Computed values

ordered Bi₃SbSe₀.₅S₀.₅Te₅ [P1] | PET-OMat-S+D3(BJ) (machine-learned potential) | volume of the conventional unit cell (20 atoms): 650.0 Å³
Li<sub>2</sub>Ag<sub>3</sub> [R-3m] | r2SCAN meta-GGA | unit cell volume (hexagonal axes, Z = 3): 246.0 Å³
MgIn<sub>4</sub>P<sub>4</sub>Te [R3m] | r2SCAN+rVV10 | unit-cell volume (hexagonal axes, Z = 3): 804.0 Å³
CaLuGaSi [Amm2] | vdW-DF | unit cell volume: 190.4 Å³ | number of formula units Z: 2
PbP [R-3m] | DFT-LDA | conventional cell volume (hexagonal axes, Z = 6): 325.0 Å³
Zn<sub>2</sub>STe [P6<sub>3</sub>mc] | PBEsol+D3(BJ) | unit cell volume: 185.1 Å³ | number of atoms in the cell: 8
BaRuO<sub>2</sub>S [P4/mmm] | MACE-MPA-0 (machine-learned potential) | unit cell volume (Z = 1): 84.51 Å³
AlSbO<sub>4</sub> [Cmmm] | HSE12 | cell volume (Z = 2): 120.7 Å³
lawsonite (CaAl<sub>2</sub>Si<sub>2</sub>O<sub>7</sub>(OH)<sub>2</sub>·H<sub>2</sub>O) [Cmcm] | B3LYP | conventional cell volume (Z = 4): 690.8 Å³
In<sub>2</sub>GaBSb<sub>4</sub> [R3m] | PET-OMat-S (machine-learned potential) | volume of the conventional unit cell (hexagonal axes, 24 atoms): 724.0 Å³
NbVRu<sub>2</sub> [P4/mmm] | PET-MAD-S 1.6 (machine-learned potential) | unit-cell volume (4 atoms): 58.87 Å³ | volume per atom: 14.72 Å³
YbIrGe [Pnma] | r2SCAN meta-GGA | unit cell volume (12 atoms): 220.2 Å³
Ta<sub>3</sub>Mn<sub>2</sub> [R-3m] | PET-OMat-S (machine-learned potential) | unit cell volume (hexagonal axes): 228.9 Å³ | number of formula units Z: 3
Fr4Mg2SeS3 [Cm] | r2SCAN meta-GGA | cell volume V: 723.6 Å³ | number of formula units Z: 2
CrTaAs<sub>2</sub> [P-3m1] | HSE06 hybrid DFT | conventional cell volume: 69.75 Å³ | number of formula units Z: 1 | volume per atom: 17.44 Å³
MgSc<sub>2</sub>HfO<sub>6</sub> [P-3m1] | MACE-MPA-0 (machine-learned potential) (remark: doubtful: it relaxed to a cell whose proportions differ from the given one's by over 8%) | unit cell volume (10 atoms): 126.0 Å³